First-principles data

ZnSeS (space group P2_13, #198) by HSEsol -> unit cell volume 223.3 Å³, number of formula units Z 4